formula, space group, case, method, remark, result
As₂O₄Pb, "P2₁/c, No. 14", -, DFT (r2SCAN), -, highest phonon frequency 797 cm-1; mean phonon frequency 315 cm-1; Debye temperature of the mean phonon frequency 604 K; widest phonon gap 53 cm-1; zero point energy 58.6 meV/atom; isochoric specific heat at 298 K 0.329 J/(g K)
CeCr3(BO3)4, R32, -, r2SCAN+U, -, mean Bader basin volume (Ce) 17.1 Å³; mean Bader basin volume (Cr) 7.7 Å³; mean Bader basin volume (B) 1.5 Å³; mean Bader basin volume (O) 12.7 Å³
BaSn₅, "P6/mmm, No. 191", -, DFT (r2SCAN), -, bulk modulus 39 GPa
FeCo8, I4/mmm, "+2% uniaxial strain along [100], other dimensions held", DFT-PBEsol, doubtful, energy relative to the unstrained cell 4.816 meV/atom
Rb3GaF6, P21/c, -, DFT (r2SCAN), -, energy of formation -3.0 eV/atom
SrAg2Zn2, I4/mmm, -, DFT (r2SCAN), -, interband ε2 (0.5 eV) 39; interband ε2 (0.75 eV) 40; interband ε2 (1 eV) 36; interband ε2 (1.25 eV) 27; interband ε2 (1.5 eV) 19; interband ε2 (2 eV) 11
BiLaSb, "Cmce, No. 64", -, r2SCAN+rVV10, -, interband ε2 (0.5 eV) 47; interband ε2 (0.75 eV) 19; interband ε2 (1 eV) 13; interband ε2 (1.25 eV) 15; interband ε2 (1.5 eV) 13; interband ε2 (2 eV) 11
Ge₄IrLa₂Pd₃, "P4mm, No. 99", -, DFT (r2SCAN), -, mean Bader basin volume (La) 21.3 Å³; mean Bader basin volume (Ir) 23.0 Å³; mean Bader basin volume (Pd) 20.0 Å³; mean Bader basin volume (Ge) 16.9 Å³
cubic BaNbO₃, -, external pressure of 10 GPa, PET-OMAD-S (machine-learned potential), -, longitudinal speed of sound in a polycrystal 7.095 km/s; transverse speed of sound in a polycrystal 3.785 km/s; elastic Debye temperature 536.6 K
RbLuSe2, R-3m, -, r2SCAN+rVV10, -, electron density of states mass 1.3 m_e; effective density of conduction states at 300 K 3.6e+19 per cm³; distance to the next conduction band 2.23 eV; hole mass 0.66 m_e; hole density of states mass 1.4 m_e; effective density of valence states at 300 K 4.1e+19 per cm³
BaO₅TeZn, "C2/c, No. 15", -, DFT (r2SCAN), -, mean Bader basin volume (Ba) 23.3 Å³; mean Bader basin volume (Zn) 11.3 Å³; mean Bader basin volume (Te) 8.5 Å³; mean Bader basin volume (O) 14.4 Å³
O₈Sn₃Ti, "Immm, No. 71", "N substituting for O, 4h site at (0, 0.2, 0.5)", r2SCAN with HSE06 band edges, -, zero phonon line (hole capture at charge -1) 2.30 eV; relaxation energy (hole capture at charge -1) 0.94 eV; mean phonon energy (hole capture at charge -1) 55 meV; lower bound on the Huang Rhys factor (hole capture at charge -1) 16.9; classical barrier to nonradiative capture (hole capture at charge -1) 0.50 eV; emission peak if radiative (hole capture at charge -1) 1.37 eV